Computed values

O7Pt2Sc2 (Fd-3m) by DFT (r2SCAN) => atomization energy per atom with SOC 5.64 eV/atom
Hf3O12Sc4 (P-1) by DFT (r2SCAN) => atomization energy per atom with SOC 7.40 eV/atom